YbZnS2 (R-3m) was studied in MACE-MPA-0 (machine-learned potential), where its cell volume V (hexagonal axes) equals 232.8 Å³ and its number of atoms in the cell equals 12.
Within r2SCAN+D3(BJ), LaAg3Sb2 (P-3m1) is found to have a conventional cell volume of 140.1 Å³ and a number of formula units Z of 1.
HfTaWMo (Pm) was studied in DFT-r2SCAN, where its unit-cell volume (4 atoms) equals 69.95 Å³.
CaYAu6 (C2/m) was studied in DFT-r2SCAN, where its unit-cell volume equals 318.1 Å³, its number of formula units Z equals 2 and its volume per atom equals 19.88 Å³.
LaBi3Al4O12 (Im-3m) was studied in MACE-MPA-0 (machine-learned potential), where its conventional cell volume (40 atoms) equals 442.8 Å³.
HgGeTe (P3m1) was studied in r2SCAN+rVV10, where its cell volume equals 81.27 Å³ and its number of atoms in the cell equals 3.
Within DFT-PBE, BaSrZr2O6 (P4/mmm) is found to have a volume of the unit cell of 148.8 Å³ and a number of formula units Z of 1.
Within PET-OMAD-S (machine-learned potential), ZrHfC2 (P4/mmm) is found to have a conventional cell volume of 49.95 Å³ and a number of atoms in the cell of 4.
La2Ni16Ga (R3m) was studied in DFT-r2SCAN, where its unit-cell volume (hexagonal axes, 57 atoms) equals 734.2 Å³ and its volume per atom equals 12.88 Å³.
Within r2SCAN+U+rVV10, Mn3(SeO3)4 (P-1) is found to have a volume of the conventional unit cell of 529.0 Å³ and a number of atoms in the cell of 38.
ZnSnO2 (P4mm) was studied in vdW-DF-cx, where its volume of the conventional unit cell equals 65.66 Å³ and its number of atoms in the cell equals 4.
Within DFT-PBEsol, HfGeO4 (P-421m) is found to have a cell volume V (12 atoms) of 132.0 Å³ and a volume per atom of 11.00 Å³.
Rb2CuPo2 (Ibam) was studied in DFT-PBEsol, where its conventional cell volume (Z = 4) equals 774.9 Å³.
Within r2SCAN+rVV10, Th4OsSe3 (P2/c) is found to have a volume of the conventional unit cell of 429.9 Å³ and a number of formula units Z of 2.
Within PET-MAD-S 1.6 (machine-learned potential), CsSrF3 (R-3c) is found to have a unit cell volume (hexagonal axes, 30 atoms) of 645.6 Å³.
Within PET-MAD-S 1.6 (machine-learned potential), HfNbC2 (P-6m2) is found to have a unit cell volume of 47.56 Å³ and a number of atoms in the cell of 4.
Within DFT-r2SCAN, Cs2PdAs2 (Cmcm) is found to have a volume of the unit cell of 688.2 Å³ and a number of formula units Z of 4.
Within DFT-r2SCAN, VMoRu (P4/nmm) is found to have a cell volume (6 atoms) of 85.20 Å³.
CuZn2Si (Pmm2) was studied in DFT-PBEsol, where its volume of the conventional unit cell equals 53.90 Å³ and its number of atoms in the cell equals 4.
PbPdF6 (R-3m) was studied in r2SCAN+rVV10, where its cell volume V (hexagonal axes, 24 atoms) equals 314.6 Å³ and its volume per atom equals 13.11 Å³.
Within PET-MAD-S 1.6 (machine-learned potential), Ti8Mg3Cd (C2/m) is found to have a unit cell volume of 446.7 Å³, a number of formula units Z of 2 and a volume per atom of 18.61 Å³.
Within DFT-PBEsol, Li4ZnP2 (R-3m) is found to have a cell volume (hexagonal axes, 21 atoms) of 371.1 Å³ and a volume per atom of 17.67 Å³.
Within MS1, Ba3PbO5 (P-43m) is found to have a volume of the unit cell of 193.7 Å³ and a number of atoms in the cell of 9.
GePb2C2 (R3m) was studied in rVV10, where its unit-cell volume (hexagonal axes) equals 674.5 Å³ and its number of formula units Z equals 6.
Within GAM, In3Al2GaAs3Sb3 (P31m) is found to have a unit cell volume of 372.4 Å³ and a number of atoms in the cell of 12.
Within revPBE+D3, alpha-CsCl (Pm-3m) is found to have a unit-cell volume of 73.94 Å³ and a number of atoms in the cell of 2.
Within DFT-r2SCAN, AlRhPdZn (F-43m) is found to have a volume of the unit cell of 217.3 Å³ and a number of atoms in the cell of 16.
Within PET-MAD-S 1.6 (machine-learned potential), Al5P2Sb2As (P1) is found to have a unit cell volume (10 atoms) of 242.8 Å³.
Within r2SCAN+U, MgV2O6 (Pbcn) is found to have a conventional cell volume of 479.5 Å³ and a number of formula units Z of 4.
Within MS-PBEl, BaRh2Ga (R-3m) is found to have a unit cell volume (hexagonal axes) of 287.6 Å³ and a number of formula units Z of 3.
Within PBE+D3(BJ), In2AlAs3 (P3m1) is found to have a conventional cell volume of 160.1 Å³ and a number of atoms in the cell of 6.
Tl4Ca3O9 (C2/m) was studied in r2SCAN+rVV10, where its volume of the unit cell equals 441.0 Å³, its number of atoms in the cell equals 32 and its volume per atom equals 13.78 Å³.